Calculated properties

Compound	Space group	Case	Theory	Result
tetragonal MgPt2Sn3	I-42d	(1 1 2)-oriented surface, slab: large	the study of adsorption in BEEF-vdW (on RPBE's structures)	spread of the adsorption energy of O over BEEF-vdW's ensemble 0.33 eV; spread of the adsorption energy of CO over BEEF-vdW's ensemble 0.13 eV; spread of the adsorption energy of O less that of CO over BEEF-vdW's ensemble 0.40 eV
triclinic Zr3Mn2Ni4	P-1	(0 0 1)-oriented surface	the study of adsorption in BEEF-vdW (on RPBE's structures)	spread of the adsorption energy of O over BEEF-vdW's ensemble 0.30 eV